hexagonal SV in P$\bar{6}$m2, hexagonal
functional: r²SCAN
formation energy: -1.01 eV per atom
lab value: SV (B8, P63/mmc): formation enthalpy -188 kJ/mol (298 K)

rhombohedral AgBS$_2$ in R3c, rhombohedral
functional: r²SCAN
DOS effective mass m$_d$* of the conduction band: 4.4 m₀
N$_C$ (300 K): 2.3e+20 cm^-3
E$_{CB2}$ − E$_{CB1}$: 0.00 eV
hole effective mass: 2.7 m₀
valence-band density-of-states effective mass: 4.1 m₀
effective density of states at the valence band edge at 300 K: 2.1e+20 cm^-3

tetragonal Fe3B in I-4, (321) surface
functional: r²SCAN
E$_{surf}$: 2.60 J m-2

YB3O6 in Ibam, Y vacancy
functional: r2SCAN with HSE06 band edges
remark: further charges may be stable
no-phonon line energy for electron trapping by the defect in charge state -2: 4.09 eV
E$_{rel}$ (e⁻ capture at q = -2): 1.78 eV
mean energy of the phonons coupled to electron capture by a center of charge -2: 101 meV
classical electron capture barrier ΔE$_b$ (initial charge -2): 0.75 eV
emission peak energy for radiative electron capture in charge state -2: 2.31 eV
emission linewidth at 300 K for electron capture by the -2 charge state: 1.02 eV

hexagonal BiCuSr in P$\bar{6}$m2, hexagonal
functional: HSE
computed energy band gap: 0.00 eV

orthorhombic AgCuS (100)/rhombohedral TlErS$_2$ (0001) heterointerface
functional: r2SCAN+rVV10 with HSE06 band edges
remark: 4f levels left out
hole barrier from AgCuS into TlErS$_2$: -0.13 eV
electron barrier from TlErS$_2$ into AgCuS: -0.82 eV

tetragonal BLiO$_2$ in I$\bar{4}$2d, tetragonal, at T = 600 K
functional: r²SCAN
phonon frequency below which 50% of the heat is carried: 151 cm-1
phonon frequency below which 90% of the heat is carried: 475 cm-1

tetragonal O$_2$W in P4$_2$/mnm, tetragonal, neutral W vacancy ($\mathrm{V_{W}}$), W-rich growth conditions
functional: r2SCAN+U
unrelaxed formation energy E$_f$: 6.09 eV
change in total magnetization: -6 Bohr magnetons

trigonal CaF$_6$MgZn in P$\bar{3}$1c, trigonal
functional: r²SCAN
Froehlich coupling parameter of the electron polaron: 3.92
stabilisation energy of the electron polaron: 222 meV
conduction-band polaron mass: 1.4 m₀
effective longitudinal optical phonon frequency: 54 meV

triclinic C$_8$H$_{14}$O$_4$ in P1, triclinic, at 1.5 gigapascals
functional: SOGGA11
remark: doubtful
reciprocal of the direction-averaged inverse hole effective mass: 4.791 m₀

orthorhombic CaLaNiRh in Amm2, orthorhombic
functional: r²SCAN
rhodium electric field gradient (V$_{zz}$): 5.55 ×10²¹ V/m²
rhodium electric field gradient (EFG) asymmetry parameter: 0.94

monoclinic Rb2AsGeH in P21/m
functional: GGA-PBEsol
volume: 27.7 Å³/atom

triclinic C$_{28}$H$_{22}$N$_2$Nd$_2$O$_{18}$ in P$\bar{1}$, triclinic
functional: r2SCAN+rVV10
single-crystal elastic constant C45: -15.0 GPa
single-crystal elastic constant C46: 3.5 GPa
single-crystal elastic constant C56: -8.6 GPa

TiPdCu in I4mm, on the lattice of HfPdCu
functional: HISS+SOC
density of states within about 0.2 eV of the Fermi energy: 0.347 states/eV per atom
avg. Fermi velocity v$_F$: 4.960 10⁵ m/s

orthorhombic ordered W$_{0.5}$Mo$_{0.5}$S$_2$ in Amm2, orthorhombic
functional: rVV10
formation energy: -0.93 eV per atom

CrCo6Ga5 in Cmmm
functional: r²SCAN
volume: 11.7 Å³/atom